First-principles data

Ga$_4$CuNi$_2$Y (R$\bar{3}$m) by r2SCAN → energy above hull 102 meV/atom, cohesive energy 4.00 eV/atom, states at Fermi level 0.43 per eV per atom, unenhanced Sommerfeld coefficient 8.00 mJ/(mol K²), density 7.45 g/cm³
SnPd$_4$Mg$_2$Sb (R$\bar{3}$m) by r2SCAN → energy above hull 25 meV/atom, cohesive energy 3.83 eV/atom, states at Fermi level 0.34 per eV per atom, unenhanced Sommerfeld coefficient 6.32 mJ/(mol K²), density 8.79 g/cm³, formation energy with spin-orbit coupling -0.619 eV/atom
TiScSr$_2$O$_6$ (C2/m) by r2SCAN → energy above hull 60 meV/atom, cohesive energy 6.19 eV/atom, states at Fermi level 0.37 per eV per atom, unenhanced Sommerfeld coefficient 8.8 mJ/(mol K²), density 4.73 g/cm³
IrRhCsSb$_2$ (I$\bar{4}$m2) by r²SCAN+rVV10 → energy above hull 0.0 meV/atom, cohesive energy 4.43 eV/atom, states at Fermi level 0.28 per eV per atom, unenhanced Sommerfeld coefficient 3.25 mJ/(mol K²), density 8.17 g/cm³, formation energy with spin-orbit coupling -0.464 eV/atom